Mg2CdZn2Te5 in R3m was studied in PBEsol, where its unit cell volume (hexagonal axes) equals 938.3 Å³ and its number of formula units Z equals 3.
calcite-type aluminum orthoborate was studied in RPBE, where its unit cell volume (hexagonal axes) equals 250.3 Å³ and its number of formula units Z equals 6.
Within r2SCAN, CaMo2Ge2C in P4/mmm is found to have a unit cell volume of 99.60 Å³ and a number of atoms in the cell of 6.
Within r²SCAN+rVV10, HfSnO3 in R-3 is found to have a unit cell volume (hexagonal axes, 30 atoms) of 510.3 Å³.
WMo2C3 in #155 was studied in PBE, where its unit cell volume (hexagonal axes, Z = 3) equals 187.6 Å³ and its volume per atom equals 10.42 Å³.
Nb4SiB in P4/mcc was studied in r2SCAN, where its unit cell volume equals 179.9 Å³ and its number of atoms in the cell equals 12.
M-YTaO4 in C2/c was studied in PET-OMAD-S (machine-learned potential), where its unit cell volume (Z = 4) equals 289.8 Å³ and its volume per atom equals 12.07 Å³.
Within PBEsol, NiFeSi2 in #31 is found to have a unit cell volume of 92.68 Å³, a number of atoms in the cell of 8 and a volume per atom of 11.58 Å³.
Within LDA, silicon carbide in #9 is found to have a unit cell volume (Z = 12) of 253.0 Å³ and a volume per atom of 10.54 Å³.
Sb4Bi3I3 in C2/m was studied in PET-OMat-S (machine-learned potential), where its unit cell volume equals 756.5 Å³ and its number of formula units Z equals 2.
Y3Al in Pm-3m was studied in PET-OMat-S (machine-learned potential), where its unit cell volume equals 109.3 Å³ and its number of atoms in the cell equals 4.
VOBr in P4/mmm was studied in r²SCAN+rVV10, where its unit cell volume equals 52.26 Å³ and its number of formula units Z equals 1.
Within r2SCAN, Au2ZnSnTe4 in I-42m is found to have a unit cell volume of 505.3 Å³ and a number of atoms in the cell of 16.
Within r2SCAN, bcc cobalt is found to have a unit cell volume (2 atoms) of 21.91 Å³ and a volume per atom of 10.95 Å³.
Within MACE-MPA-0 (machine-learned potential), SnO2 in P213 is found to have a unit cell volume (Z = 8) of 562.3 Å³.
FeZr3Sb5 in #193 was studied in r2SCAN, where its unit cell volume equals 403.2 Å³ and its number of atoms in the cell equals 18.